DFT results

crystal	space group	functional	result
Mn5Co6Si (manganese cobalt silicide)	Immm, orthorhombic	DFT-r2SCAN	unit cell volume 270.5 Å³; number of formula units Z 2
rock-salt InP	Fm-3m	DFT (LDA)	unit cell volume 161.7 Å³; number of atoms in the cell 8; volume per atom 20.21 Å³
Bi2CuAgO4 (bismuth copper silver oxide)	P-6m2, hexagonal	MACE-MPA-0 (machine-learned potential)	unit cell volume (8 atoms) 145.3 Å³; volume per atom 18.16 Å³
MgScNO	P4/mmm, tetragonal	HISS	unit cell volume (4 atoms) 41.75 Å³
AlTaO4 (aluminium tantalate)	Cmc21, orthorhombic	MACE-MPA-0 (machine-learned potential)	unit cell volume (24 atoms) 293.9 Å³; volume per atom 12.24 Å³
ErVB4 (erbium vanadium boride)	Pbam, orthorhombic	DFT-PBE	unit cell volume (24 atoms) 236.9 Å³
CdMg2Se2Te	Cmc21, orthorhombic	DFT-r2SCAN	unit cell volume 701.7 Å³; number of atoms in the cell 24
CuAu-ordered InCuS2	P-4m2, tetragonal	optB88-vdW	unit cell volume (Z = 1) 88.45 Å³; volume per atom 22.11 Å³
Li2YScSe2S2	P2/m, monoclinic	PET-OMat-S (machine-learned potential)	unit cell volume (8 atoms) 165.4 Å³
hexagonal-diamond Ge	P63/mmc	GFN1-xTB (tight binding)	unit cell volume 97.40 Å³; number of atoms in the cell 4; volume per atom 24.35 Å³
TlCuF3 (thallium copper fluoride)	I4/mcm, tetragonal	DFT-r2SCAN	unit cell volume 287.8 Å³; number of formula units Z 4
NiZnGa	P4/nmm	r²SCAN+rVV10	unit cell volume 75.78 Å³; number of atoms in the cell 6
ZrPt2Zn	Fm-3m	DFT (LDA)	unit cell volume (Z = 4) 253.7 Å³; volume per atom 15.86 Å³
Mn-Ni-Ru-Al compound MnNiRuAl	F-43m, cubic	DFT-r2SCAN	unit cell volume 202.9 Å³; number of formula units Z 4; volume per atom 12.68 Å³
Bi2O3	P-421c	DFT-PBEsol	unit cell volume (Z = 4) 335.1 Å³
ZrSiO4 (zirconium orthosilicate)	Cmmm, orthorhombic	SevenNet-l3i5 (machine-learned potential)	unit cell volume (12 atoms) 127.9 Å³